Calculated properties

Formula	Symmetry	Theory	Result
Ni4Cu5	#139	r2SCAN meta-GGA	ε_2^inter(3 eV) 11; ε_2^inter(5 eV) 4.7
NiCuZn2	#123	r2SCAN meta-GGA	ε_2^inter(3 eV) 14; ε_2^inter(5 eV) 8.0
CaY5S6	C2/m	r2SCAN meta-GGA	ε_2^inter(0.5 eV) 74; ε_2^inter(0.75 eV) 14; ε_2^inter(1 eV) 5.0; ε_2^inter(1.25 eV) 2.5; ε_2^inter(1.5 eV) 1.6; ε_2^inter(2 eV) 1.0
Sr2Zn3Ge	Fmmm	r2SCAN meta-GGA	ε_2^inter(3 eV) 7.2; ε_2^inter(5 eV) 4.9